Crystal & Symmetry & Case & Functional & Remark & Result \\
\hline
gallium nitride & - & As dopant on a N site adjacent to an As dopant on a N site & r2SCAN & - & E$_{bind}$ for (As$_{\mathrm{N}}$–As$_{\mathrm{N}}$)$^{••}$ formed from As$_{\mathrm{N}}^{•}$ + As$_{\mathrm{N}}^{•}$ (> 0 is attractive) 1.14 eV; E$_{bind}$ for (As$_{\mathrm{N}}$–As$_{\mathrm{N}}$)$^{•}$ formed from As$_{\mathrm{N}}^{×}$ + As$_{\mathrm{N}}^{•}$ (> 0 is attractive) 0.68 eV; E$_{bind}$ for (As$_{\mathrm{N}}$–As$_{\mathrm{N}}$)$^{×}$ formed from As$_{\mathrm{N}}^{×}$ + As$_{\mathrm{N}}^{×}$ (> 0 is attractive) -0.03 eV \\
C$_{10}$H$_{10}$ClN$_{3}$O$_{2}$S & P$\bar{1}$, no. 2 & - & r²SCAN + spin-orbit coupling & - & spin splitting of the valence band 0.00 meV; k-linear spin-splitting coefficient of the valence band 0.00 eV Å; energy separation of the spin-split conduction bands 0.00 meV; conduction-band spin-splitting coefficient α 0.00 eV Å \\
pyrochlore scandium disilicate & Fd$\bar{3}$m, no. 227 & Mg dopant on a Sc site & r²SCAN with HSE06 band edges & further charges may be stable & number of singly occupied orbitals in the 0 charge state 1; number of singly occupied orbitals in the -1 charge state 0.00 \\
SrZnMnSe3 & Cmcm & - & r2SCAN & - & density-of-states mass of conduction electrons 1.0 m_e; effective density of states at the conduction band edge at 300 K 2.7e+19 cm^-3; energy offset of the next same-spin conduction band 0.05 eV; hole eff. mass 0.93 m_e; valence-band density-of-states effective mass 2.1 m_e; hole effective density of states (Nv) at 300 K 7.4e+19 cm^-3 \\
perovskite rubidium manganese fluoride & - & - & r²SCAN+U & - & average phonon frequency of the Rb atoms 87 cm⁻¹; average phonon frequency of the Mn atoms 210 cm⁻¹; average phonon frequency of the F atoms 229 cm⁻¹ \\
K3YSb2Se6 & C2/m & - & r²SCAN+rVV10 & - & average net Bader charge per K atom 0.79 e; average net Bader charge per Y atom 1.96 e; average net Bader charge per Sb atom 1.09 e; average net Bader charge per Se atom -1.09 e \\
niobium trisulfide-I & P$\bar{1}$, no. 2 & H in an interstitial position & r²SCAN+rVV10 with HSE06 band edges & further charges may be stable & transition level ε(+/-) measured from the VBM 0.54 eV; transition level ε(+/-) measured down from the CBM 0.55 eV \\
Rb$_{2}$SrCd$_{2}$S$_{4}$ & C2/m, no. 12 & -2% biaxial strain in the (001) plane & HSE06 & - & computed bandgap energy 2.87 eV \\
CoSnSi & F-43m & - & LDA & - & softest optical mode frequency at q = 0 (negative if unstable) 234.5 cm⁻¹ \\
CaEuFe$_{4}$Si$_{4}$ & Cmmm, no. 65 & -3% biaxial strain in the (010) plane, other dimensions held & PBEsol+SOC & doubtful: the average over energy may be far from the value at the Fermi level itself, and can even change the other way & density of states within about 0.2 eV of the Fermi energy 1.284 states/eV per atom \\
samarium iron garnet (Sm$_{3}$Fe$_{5}$O$_{12}$) & - & - & r²SCAN+U & - & V/N 12.3 Å³/atom \\
In11Sn & P6/mmm & - & r2SCAN & - & enthalpy of formation 0.04 eV per atom \\
AgSbF$_{4}$ & P4/mmm, no. 123 & - & PBEsol & - & softest optical mode frequency at q = 0 (negative if unstable) -148.7 cm⁻¹; one-third of the trace of the high-frequency dielectric tensor 3.681; n$_{avg}$ (long-wavelength limit, mean over directions) 1.919; birefringence Δn (n$_{e}$ − n$_{o}$) -0.067 \\
Na$_{6}$Be$_{8}$O$_{11}$ & P$\bar{1}$, no. 2 & - & r²SCAN + spin-orbit coupling & - & spin splitting of the valence band 0.00 meV; k-linear spin-splitting coefficient of the valence band 0.00 eV Å; energy separation of the spin-split conduction bands 0.00 meV; conduction-band spin-splitting coefficient α 0.00 eV Å \\
Sc$_{2}$MgAl$_{5}$ & Amm2, no. 38 & - & r2SCAN & - & rigidity modulus 57.2 GPa; modulus of elasticity in tension 139 GPa; Poisson's ratio 0.22; D$_{calc}$ 2.90 g/cc; bulk modulus (K) 82.2 GPa; Ranganathan–Ostoja-Starzewski anisotropy index 0.18 \\
Sn$_{4}$Se$_{4}$Br & I4/m, no. 87 & element: Sn & r²SCAN+rVV10, calibrated & - & ¹¹⁹Sn isomer shift 3.43 mm/s \\